K2TiPoO6 (Fm-3m) / HSE06 / volume of the unit cell 506.9 Å³ / number of atoms in the cell 40
SrLaMgTaO6 (P2_1) / r2SCAN / cell volume (Z = 2) 254.0 Å³
MgZn3Se4 (Pmm2) / r2SCAN / unit cell volume (8 atoms) 188.8 Å³
CuPt-ordered InGaAs2 / PBEsol / unit cell volume (hexagonal axes) 305.6 Å³ / number of atoms in the cell 12
Al3N2As (P3m1) / PBE / conventional cell volume (6 atoms) 83.52 Å³
KSc3O5 (P-6m2) / r2SCAN / conventional cell volume (Z = 1) 117.5 Å³ / volume per atom 13.06 Å³
Cu2CoGeS4 (I-42m) / r2SCAN / unit cell volume (16 atoms) 290.4 Å³ / volume per atom 18.15 Å³
TlNbI2Br4 (P1) / r2SCAN+rVV10 / cell volume V 289.6 Å³ / number of formula units Z 1
NbAl3 (P4/mmm) / r2SCAN / cell volume 65.60 Å³ / number of formula units Z 1
CoCu4 (R-3m) / r2SCAN / unit-cell volume (hexagonal axes, 15 atoms) 170.6 Å³
In4P2NSb (Cm) / PBEsol / unit cell volume (Z = 2) 389.9 Å³
NaHgPO4 (Cmcm) / r2SCAN / cell volume 355.9 Å³ / number of atoms in the cell 28